DFT results

[DFT (PBEsol)] tetragonal Al3Cu6NbTi2 (P4/mmm, #123) (remark: another spin order may be lower): total magnetic moment = 1.13 μB per formula unit
[r2SCAN meta-GGA] orthorhombic manganese(II) orthovanadate (Mn3V2O8) (Cmce, #64): net magnetic moment = 0.00 μB per formula unit